When Ga₃AlSeTeS₄ (Cm, #8) is calculated with r2SCAN, the enthalpy of mixing ΔH_mix from the Cm end members Ga₃AlSeTe₅ and Ga₃AlSeS₅ is 38.75 meV/atom.